Measured properties

## NbB2 (hexagonal, P6/mmm, 3 atoms per cell)
Lab-measured results
unit cell volume: 27.29 Å³, or 9.10 Å³ per atom

## U (γ, A2 (bcc), Im-3m, 2 atoms per cell, phase stable above 776 C)
Lab-measured results
unit cell volume: 44.12 Å³, or 22.06 Å³ per atom